Calculated properties

Q: What does r2SCAN+U+rVV10 give for Tl5Ti2Cl12 (C2)?
A: The minimum Ti–Cl interatomic distance is 2.29 Å and the minimum Tl–Cl interatomic distance is 3.00 Å.